Q: What does r²SCAN give for hexagonal MnIr3 [P63/mmc, hexagonal] (remark: not the ground state)?
A: The cell volume is 111.3 Å³, the number of atoms in the cell is 8 and the volume per atom is 13.91 Å³.

Q: What does N12 give for tetragonal BaTaO3 [P4/mmm, tetragonal]?
A: The cell volume (Z = 1) is 66.96 Å³.

Task: estimate the r²SCAN result for tetragonal Al2LaSi2 [P4/mmm, tetragonal].
Answer: cell volume 96.43 Å³ and number of formula units Z 1

Task: estimate the vdW-DF3-opt1 result for VAu [P2/m].
Answer: cell volume (6 atoms) 89.82 Å³

Task: estimate the r²SCAN result for tetragonal CuSe [P4/nmm, tetragonal].
Answer: cell volume (4 atoms) 78.44 Å³

Q: What does r²SCAN give for hexagonal InMoN2 [P63/mmc, hexagonal]?
A: The cell volume is 94.96 Å³ and the number of formula units Z is 2.

Q: What does optB88-vdW give for rhombohedral Zr3Si3N8 [R-3m, rhombohedral]?
A: The cell volume (hexagonal axes, Z = 3) is 466.0 Å³ and the volume per atom is 11.10 Å³.

Task: estimate the r²SCAN result for full-Heusler Rh2MnSn.
Answer: cell volume 244.5 Å³ and number of atoms in the cell 16

Q: What does MACE-MPA-0 (machine-learned potential) give for cubic Sr2InTaO6 [Fm-3m, cubic]?
A: The cell volume is 565.0 Å³ and the number of formula units Z is 4.

Q: What does PBE0 give for CsAsF6 [R-3]?
A: The cell volume (hexagonal axes, Z = 3) is 445.9 Å³ and the volume per atom is 18.58 Å³.

Task: estimate the r²SCAN result for tetragonal YbNiN [P42/mmc, tetragonal].
Answer: cell volume 83.70 Å³ and number of formula units Z 2

Q: What does GGA-PBE give for rhombohedral SrZrBi2 [R-3m, rhombohedral]?
A: The cell volume (hexagonal axes) is 397.2 Å³ and the number of formula units Z is 3.

Task: estimate the GGA-PBEsol result for monoclinic ordered Cs0.5Rb0.5Ag3Se2 [Cm, monoclinic].
Answer: cell volume 587.9 Å³, number of atoms in the cell 24 and volume per atom 24.50 Å³

Q: What does r²SCAN give for cubic Zr3Ta3N [Fd-3m, cubic]?
A: The cell volume (112 atoms) is 2012 Å³.

Task: estimate the r²SCAN result for tetragonal LiHgCd3InTe2Se4 [P-421m, tetragonal].
Answer: cell volume 724.1 Å³, number of formula units Z 2 and volume per atom 30.17 Å³

Q: What does GGA-PBEsol give for half-Heusler NbCoGe?
A: The cell volume (Z = 4) is 179.4 Å³ and the volume per atom is 14.95 Å³.

Q: What does GGA-PBEsol give for tetragonal ordered InTa0.5Nb1.5Ge2Sb [I4mm, tetragonal]?
A: The cell volume is 451.5 Å³ and the number of atoms in the cell is 24.

Task: estimate the MACE-MPA-0 (machine-learned potential) result for orthorhombic Sc5Rh6Ga [Immm, orthorhombic].
Answer: cell volume 388.4 Å³ and number of formula units Z 2

Q: What does r²SCAN give for monoclinic Sr2GaSi [P21/m, monoclinic]?
A: The cell volume is 235.3 Å³ and the number of atoms in the cell is 8.

Task: estimate the MACE-MPA-0+D3(BJ) (machine-learned potential) result for orthorhombic Li4TeSeO8 [Amm2, orthorhombic].
Answer: cell volume 319.3 Å³ and number of formula units Z 2

Q: What does r²SCAN give for orthorhombic ZrTi2Sb [Cmcm, orthorhombic]?
A: The cell volume is 320.0 Å³ and the number of atoms in the cell is 16.

Q: What does HISS give for monoclinic GaAl3N3P [Cm, monoclinic]?
A: The cell volume (16 atoms) is 201.9 Å³.

Q: What does r²SCAN give for orthorhombic Ca2Cu5N3 [Pmm2, orthorhombic]?
A: The cell volume (Z = 8) is 1183 Å³ and the volume per atom is 14.79 Å³.

Q: What does r²SCAN give for orthorhombic Li3Zr3PdPt2Ga3 [Imm2, orthorhombic]?
A: The cell volume (24 atoms) is 376.2 Å³ and the volume per atom is 15.68 Å³.